First-principles data

According to DFT (PBEsol), CsO3Cl (No. 160) has a minimum optical phonon frequency ω_min at the Γ point (imaginary modes negative) of 70.96 cm^-1.
At the GFN1-xTB (tight binding) level, LiAg7 (Fm-3m) shows a minimum optical phonon frequency ω_min at the Γ point (imaginary modes negative) of 59.92 cm^-1.